Calculations on two-layer GeS with r²SCAN+rVV10 (remark: this method failed a lab check: normal stiffness) yield a normal stiffness per unit area of 81.6 GPa/nm.

Calculations on Bi2CoPtO8 (space group Cmmm) with r²SCAN+U yield an absolute local spin moment on Co including SOC of 2.50 μ_B.

With r²SCAN, we obtain for Na3Sr(BO3)2 (space group P-3m1) a luminous transmittance of a 10 nm thick film of 99 %, a bandwidth of hyperbolic dispersion of 0.40 eV and an absorptive part ε_2 of the interband dielectric function averaged from 800 to 2500 nm of 0.98.

With r²SCAN, we obtain for Cs2U2O7 (cesium diuranate) (space group C2/m) (at T = 300 K) a lattice contribution to the thermal conductivity parallel to a of 1.8 W m⁻¹ K⁻¹, a b-direction phonon thermal conductivity k_ph of 1.8 W m⁻¹ K⁻¹ and a lattice thermal conductivity κ_l in the c direction of 0.89 W m⁻¹ K⁻¹.

With r²SCAN, we obtain for ordered In0.5Al0.5BN2 (space group Pm) a lattice parameter along the a axis of 4.744 Å, a cell parameter along the b axis of 2.894 Å, a cell length c of 5.276 Å, a density of 5.030 g/cm³, a nearest-neighbor distance averaged over all atoms of 1.694 Å and a lattice angle β of the conventional cell of 90.33 °.

With r²SCAN, an upper bound, we obtain for ordered Sr0.25Ca0.75HfO3 (space group R3) a polar well depth of 8.7 meV/atom and a polarisation switching energy barrier E_b of 8.7 meV/atom.

Calculations on ordered Sr2AsCl0.5Br0.5 (space group P2/m) (under biaxial strain of +2% in the (100) plane) with GGA-PBEsol (remark: without LO-TO splitting) yield a highest-frequency Γ mode without LO–TO splitting of 169 1/cm.

Calculations on Ta2AgAl3 (space group P6_3/mmc) with r²SCAN yield an imaginary part of the interband dielectric function at 3 eV of 16 and an imaginary part of the interband dielectric function at 5 eV of 11.

With r²SCAN with HSE06 band edges, we obtain for Li_Zn in ZnO (zinc oxide) (remark: further charges may be stable) an acceptor ionization energy (0/−1) of 0.37 eV and a (0/−1) defect level below the bottom of the conduction band of 2.15 eV. Measurements on ZnO (P63mc) find a defect level above the valence band of 0.86 eV (for Li, acceptor, Li on Zn site, from modelling resistivity above 400 K, temperature-dependent resistivity) and a defect level above the valence band of 0.8 eV (for Li, deep acceptor).

With r²SCAN, we obtain for CaNi3Cu2 (space group P6/mmm) a saturation magnetic polarisation J_s of 0.084 T and a spin polarization at the Fermi level of -42 %.

Calculations on C6H6CdN4O4 (space group P-1) with r²SCAN+rVV10 yield a nearest-neighbour Cd–O distance of 2.25 Å and a nearest-neighbour Cd–N distance of 2.26 Å.

With r²SCAN, we obtain for GaP3O9 (space group Cc) (remark: signs depend on the cell's orientation) a d31 of 0.4 pC/N, a d32 of -0.8 pC/N, a d33 of 1.2 pC/N and a d35 of 1.6 pC/N.

With r²SCAN, we obtain for Rb2In2SnO6 (space group C2/m) a m_e*[100] of 0.31 m0, a m_e* along b of 0.31 m0 and an out-of-plane (⊥ ab) electron effective mass m* of 0.45 m0.

Calculations on MnTcO4Cl (space group C2/m) with r²SCAN+U yield a VB1–VB2 splitting in the spin channel of the VBM of 0.03 eV.

Calculations on cubic HfO2(111) with a NiB(010) overlayer with r²SCAN+rVV10 (remark: this method failed a lab check: work of separation) yield an ideal work of separation (W_sep) of 0.90 J/m².

Calculations on C_O in tetragonal lead(II) oxide with DD-RSH-CAM (remark: further charges may be stable) yield a (+4/+3) defect level above the top of the valence band of 0.49 eV, a (+4/+3) defect level below the bottom of the conduction band of 1.88 eV, a (+3/+2) defect level above the top of the valence band of 1.19 eV, a (+3/+2) defect level below the bottom of the conduction band of 1.18 eV, a (+2/−1) defect level above the top of the valence band of 1.64 eV and a (+2/−1) defect level below the bottom of the conduction band of 0.73 eV.